DFT results

| Formula | Space group | Case | Functional | Mean lateral strain ε_lat [%] |
|---|---|---|---|---|
| Ca5Ir3S12 | P-62m | +1.6% uniaxial strain along [1-100] | r2SCAN meta-GGA | -0.554 |
| Mg4CuPdGe2 | P-6m2 | -1% uniaxial strain along [1-100] | r2SCAN meta-GGA | 0.382 |